DFT results

[r2SCAN] ThRu₂Si₂ in #139: conventional cell volume (Z = 2) = 172.6 Å³
[HISS] IrRh in P-6m2: volume of the unit cell (Z = 1) = 27.15 Å³
[EAM (force field)] CuNi₆Al in #123: cell volume = 92.16 Å³, number of formula units Z = 1, volume per atom = 11.52 Å³
[r2SCAN] Nb₂VSi₂ in #127: unit-cell volume (Z = 2) = 150.5 Å³
[PET-OMAD-S+D3(BJ) (machine-learned potential)] KBaSb in P63/mmc: cell volume V (6 atoms) = 211.0 Å³
[PW91] cubic perovskite BaNbO3 in Pm-3m: cell volume V (Z = 1) = 69.78 Å³
[PBEsol] B₄NAsSb₂ in #156: unit cell volume = 112.2 Å³, number of formula units Z = 1
[PBE] Fe₂CoPd in #123: unit cell volume (Z = 1) = 50.73 Å³
[r2SCAN] TmAg2AsSe4 in P2: volume of the unit cell (8 atoms) = 191.3 Å³
[r2SCAN] Sr2SnZrO6 in Fm-3m: unit cell volume (40 atoms) = 552.1 Å³
[PET-MAD-S 1.6 (machine-learned potential)] Sr₂PdGa₃ in #194: cell volume V (Z = 2) = 262.2 Å³
[r²SCAN+rVV10] MnGaB in #12: unit cell volume (Z = 4) = 123.1 Å³
[PBEsol] K₄PdP₂ in #166: unit cell volume (hexagonal axes) = 693.1 Å³, number of formula units Z = 3
[MACE-MPA-0+D3(BJ) (machine-learned potential)] Cs₂MgBr₄ in #139: volume of the conventional unit cell (Z = 2) = 511.6 Å³
[r2SCAN] Na₂MgGeO₄ in #31: unit-cell volume = 212.3 Å³, number of atoms in the cell = 16, volume per atom = 13.27 Å³
[LDA] In₂Ge₂ScGaTe₆ in #5: volume of the unit cell = 648.8 Å³, number of formula units Z = 2
[r2SCAN] Sr3Zn4Al4 in I-43m: cell volume = 508.2 Å³, number of formula units Z = 2
[r2SCAN] TiCo in #221: unit cell volume (2 atoms) = 26.68 Å³
[r²SCAN+rVV10] Tl₂MgHgCl₆ in #14: unit cell volume (20 atoms) = 514.2 Å³
[PBEsol] W₅TiN₆ in #187: unit cell volume (12 atoms) = 119.4 Å³, volume per atom = 9.948 Å³
[PBEsol] AgAuZnSiTe₄ in #82: volume of the unit cell = 463.0 Å³, number of atoms in the cell = 16
[optB86b-vdW] La₄Sn₂Br₃ in #164: cell volume V (9 atoms) = 303.8 Å³
[PET-OMAD-S (machine-learned potential)] NbW₂ in #11: volume of the conventional unit cell (Z = 2) = 97.61 Å³
[r2SCAN] GaGe₂Sb in #160: conventional cell volume (hexagonal axes, 12 atoms) = 310.8 Å³, volume per atom = 25.90 Å³